r2SCAN+rVV10 predicts that Cs3 Np2 Rb1 Se6 in C2/m, No. 12 has a band centre from the valence band top (filled shells, Np 5f) of -0.88 eV, an electrons per atom (filled shells, Se 4p) of 4.8 and a band centre from the valence band top (filled shells, Se 4p) of -1.53 eV.